Computed values

PBEsol+DMFT gives MgVGe (P4/nmm, No. 129) an electronic heat capacity coefficient γ of 4.476 mJ/(mol K²).